Computed values

Crystal	Space group	Case	Theory	Result	experimental value
Ti3Mo2Pt	P4/mmm, tetragonal	at 6 GPa	EAM (force field)	minimum optical phonon frequency ω_min at the Γ point (imaginary modes negative) 96.60 cm^-1	-
Mg4NbBiN6	Cm	-	r²SCAN	minimum optical phonon frequency ω_min at the Γ point (imaginary modes negative) 126.6 cm^-1; ε_∞ (isotropic average) 5.713	-
TiTaIr2	Pm, monoclinic	-	GGA-PBEsol	minimum optical phonon frequency ω_min at the Γ point (imaginary modes negative) 84.89 cm^-1; λ_ep 0.630; electron mean free path at 300 K 4.530 nm	-
ordered In0.5Ga0.5B2N3	Cm, monoclinic	-	GGA-PBEsol	minimum optical phonon frequency ω_min at the Γ point (imaginary modes negative) 49.56 cm^-1	-
AgHI2	I4/mcm, tetragonal	on the lattice of KHI2	GGA-PBEsol	minimum optical phonon frequency ω_min at the Γ point (imaginary modes negative) -75.88 cm^-1	-
Ti2W2CN	I-4m2, tetragonal	-	SevenNet-l3i5 (machine-learned potential)	minimum optical phonon frequency ω_min at the Γ point (imaginary modes negative) 98.97 cm^-1	-
CsY2TlTe4	P-6m2	-	r²SCAN	minimum optical phonon frequency ω_min at the Γ point (imaginary modes negative) 29.53 cm^-1	-
ScRhNiLi	F-43m, cubic	-	HSE	minimum optical phonon frequency ω_min at the Γ point (imaginary modes negative) 155.4 cm^-1	-
Ir2Ag5	C2/m	-	r²SCAN	minimum optical phonon frequency ω_min at the Γ point (imaginary modes negative) 70.63 cm^-1	-
Cu3Au-type Pt3Cd	-	+1.6% biaxial strain in the (001) plane	DFT-LDA	minimum optical phonon frequency ω_min at the Γ point (imaginary modes negative) 104.7 cm^-1	-
Cu2CdPbS4	I-42m, tetragonal	on the lattice of Cu2CdGeS4	r²SCAN	minimum optical phonon frequency ω_min at the Γ point (imaginary modes negative) 38.12 cm^-1	-
TiWCN	I4_1md, tetragonal	-	PET-OMat-S (machine-learned potential)	minimum optical phonon frequency ω_min at the Γ point (imaginary modes negative) 72.41 cm^-1	-
Sc3Ni2Zn	P4/mmm, tetragonal	+2.4% biaxial strain in the (100) plane, other dimensions held	GGA-PBEsol	minimum optical phonon frequency ω_min at the Γ point (imaginary modes negative) 87.73 cm^-1	-
palmierite-type Ba3P2O8	-	+4.5% shear strain between [1-100] and [11-20]	r²SCAN	minimum optical phonon frequency ω_min at the Γ point (imaginary modes negative) 62.25 cm^-1; ε_∞ (isotropic average) 3.110; mean long-wavelength refractive index 1.764	unstrained Ba3P2O8 (R-3m): refractive index = 1.645 (at 589 nm, greatest principal value)
NaCl-type hafnium monocarbide	-	+2% biaxial strain in the (111) plane	HISS+SOC	minimum optical phonon frequency ω_min at the Γ point (imaginary modes negative) 365.6 cm^-1	-
B3P2Sb	P-4m2	-	HSE	minimum optical phonon frequency ω_min at the Γ point (imaginary modes negative) 106.8 cm^-1	-